SrPd2Sn4 (Cmcm) by r²SCAN+rVV10 → formation energy -0.6 eV per atom
Ca$_4$BiO$_{13}$P$_3$ (P2$_1$/m, No. 11) by r²SCAN → formation energy -2.9 eV per atom